Calculated properties

We ran LDA on ScZr<sub>3</sub>N in Pm-3m, no. 221 and found that its volume of the conventional unit cell (Z = 1) is 89.18 Å³.
When C<sub>13</sub>H<sub>14</sub>O<sub>2</sub> in P2<sub>1</sub>, no. 4 is calculated with r2SCAN+rVV10, the volume of the conventional unit cell (58 atoms) is 499.4 Å³.